Task: estimate the DFT (LDA) result for Hg4Te3Se (P-43m).
Answer: volume of the unit cell (8 atoms) 257.3 Å³

Q: What does DFT-PBEsol give for α-HScO2?
A: The volume of the unit cell (16 atoms) is 154.6 Å³ and the volume per atom is 9.665 Å³.

Q: What does DFT-r2SCAN give for ZrSiO4 (I-4m2)?
A: The volume of the unit cell is 280.3 Å³ and the number of atoms in the cell is 12.

Q: What does DFT-r2SCAN give for YIn4N5 (P63mc)?
A: The volume of the unit cell (20 atoms) is 311.0 Å³.

Q: What does GFN1-xTB (tight binding) give for trigonal W3ReS6Se2 (No. 156) (remark: doubtful: it relaxed to a cell whose proportions differ from the given one's by over 8%)?
A: The volume of the unit cell (Z = 1) is 210.7 Å³ and the volume per atom is 17.56 Å³.

Q: What does DFT-HSE06 give for AlRuNi2C (P4/mmm)?
A: The volume of the unit cell (Z = 1) is 55.38 Å³.

Q: What does DFT-PBEsol give for delafossite silver indium oxide?
A: The volume of the unit cell (hexagonal axes) is 175.9 Å³, the number of formula units Z is 3 and the volume per atom is 14.66 Å³.

Q: What does r²SCAN+rVV10 give for FrVP2S7 (C2)?
A: The volume of the unit cell (Z = 2) is 557.3 Å³.

Q: What does DFT-HSE06 give for hexagonal Cd2HgS3 (No. 186)?
A: The volume of the unit cell is 307.9 Å³, the number of formula units Z is 2 and the volume per atom is 25.66 Å³.

Q: What does DFT-PBEsol give for cubic TiCo3B (No. 221)?
A: The volume of the unit cell (Z = 1) is 52.21 Å³.

Task: estimate the SevenNet-0+D3(BJ) (machine-learned potential) result for rhombohedral Rb2AuCl (No. 166) (remark: doubtful: it relaxed to a cell whose proportions differ from the given one's by over 8%).
Answer: volume of the unit cell (hexagonal axes) 467.0 Å³ and number of atoms in the cell 12

Q: What does DFT-r2SCAN give for tetragonal Ga2TaO3 (No. 129)?
A: The volume of the unit cell (12 atoms) is 204.4 Å³.